Computed values

Task: estimate the r²SCAN+U+rVV10 result for CrVO2(OH)2 (C2/m).
Answer: cell volume V 141.8 Å³ and number of atoms in the cell 16